beta-Li2TiO3 in C2/c | DFT-r2SCAN | unit cell volume: 421.9 Å³ | number of formula units Z: 8
BeCd3TeS3 in Amm2 | PET-OMAD-S+D3(BJ) (machine-learned potential) | volume of the unit cell: 370.1 Å³ | number of atoms in the cell: 16
zinc bromide ZnBr2 in I41/acd | RPBE (remark: it relaxed far from the starting structure) | unit-cell volume (Z = 32): 4031 Å³ | volume per atom: 41.99 Å³
Ag2Br3Cl in Pm | r²SCAN+rVV10 | conventional cell volume: 158.3 Å³ | number of formula units Z: 1